First-principles data

* amorphous Si64Al36 oxynitride with 42% N: r2SCAN (remark: a learned potential made the glass) εs 7.821
* amorphous Hf51Nb28Si16Al5 oxide: r2SCAN (remark: a learned potential made the glass) εs 14.908
* glassy La-Al-O-N (cation ratio La:Al = 55:45, N/(N+O) = 0.27): r2SCAN (remark: a learned potential made the glass) εs 20.163
* glassy AlSiOx (Al:Si = 71:29): r2SCAN (remark: a learned potential made the glass) εs 7.506
* amorphous Zn57Mg17Ga16In10 oxide: r2SCAN (remark: a learned potential made the glass) εs 12.285
* glassy NbTiHfZrOx (Nb:Ti:Hf:Zr = 60:19:13:8): r2SCAN (remark: a learned potential made the glass) εs 22.251
* glassy aluminum boron oxide (B/(Al+B) = 0.35): r2SCAN (remark: a learned potential made the glass) εs 6.785
* glassy zirconium titanium oxide (Zr₀.₈₅Ti₀.₁₅O₂): r2SCAN (remark: a learned potential made the glass) εs 25.426
* glassy NbBaSiOx (Nb:Ba:Si = 53:27:20): r2SCAN (remark: a learned potential made the glass) εs 14.756
* glassy HfZrTaAlOx (Hf:Zr:Ta:Al = 52:24:15:9): r2SCAN (remark: a learned potential made the glass) εs 20.393
* glassy AlPKCaOx (Al:P:K:Ca = 65:22:8:5): r2SCAN (remark: a learned potential made the glass) εs 7.279
* glassy In-Sn-O (cation ratio In:Sn = 65:35): r2SCAN (remark: a learned potential made the glass) εs 15.140
* glassy Ge–Te–Se (5 at.% Ge, 41 at.% Te and 54 at.% Se): r2SCAN (remark: a learned potential made the glass) εs 23.9
* amorphous As9Se91: r2SCAN (remark: a learned potential made the glass) εs 8.41
* amorphous As36Ga6Te58: r2SCAN (remark: a learned potential made the glass) εs 28.912
* glassy SiBAlPOx (Si:B:Al:P = 50:36:7:7): r2SCAN (remark: a learned potential made the glass) εs 3.97
* glassy Zn-In-Ga-O (cation ratio Zn:In:Ga = 48:35:17): r2SCAN (remark: a learned potential made the glass) εs 13.607
* amorphous Si70K30 oxide: r2SCAN (remark: a learned potential made the glass) εs 5.578
* glassy NbTiOx (Nb:Ti = 59:41): r2SCAN (remark: a learned potential made the glass) εs 27.196
* glassy Sn-Zn-O (cation ratio Sn:Zn = 51:49): r2SCAN (remark: a learned potential made the glass) εs 13.559
* glassy SnAlInOx (Sn:Al:In = 68:18:14): r2SCAN (remark: a learned potential made the glass) εs 13.703
* glassy Si-Al-O-N (cation ratio Si:Al = 74:26, N/(N+O) = 0.14): r2SCAN (remark: a learned potential made the glass) εs 4.70
* glassy TiZrHfLaOx (Ti:Zr:Hf:La = 31:28:26:15): r2SCAN (remark: a learned potential made the glass) εs 26.112
* glassy AlTaHfOx (Al:Ta:Hf = 65:28:7): r2SCAN (remark: a learned potential made the glass) εs 10.062
* amorphous Al73Y21Si6 oxynitride with 31% N: r2SCAN (remark: a learned potential made the glass) εs 11.180
* glassy indium silicon oxide (Si/(In+Si) = 0.1): r2SCAN (remark: a learned potential made the glass) εs 15.937
* glassy InSnZnGaOx (In:Sn:Zn:Ga = 56:19:19:6): r2SCAN (remark: a learned potential made the glass) εs 15.7
* glassy zirconium barium oxide (Ba/(Zr+Ba) = 0.17): r2SCAN (remark: a learned potential made the glass) εs 20.937
* glassy Ge–As–Se (22 at.% Ge, 44 at.% As and 34 at.% Se): r2SCAN (remark: a learned potential made the glass) εs 13.245
* glassy Ge–Te–Se (39 at.% Ge, 21 at.% Te and 40 at.% Se): r2SCAN (remark: a learned potential made the glass) εs 14.859
* glassy ZrTaTiOx (Zr:Ta:Ti = 58:36:6): r2SCAN (remark: a learned potential made the glass) εs 20.631
* glassy zinc magnesium oxide (Mg/(Zn+Mg) = 0.3): r2SCAN (remark: a learned potential made the glass) εs 11.351